{"compound": "HfNb3BeB3", "space_group": "Pmm2", "method": "r2SCAN", "net magnetization [Bohr magnetons per atom]": 0.00}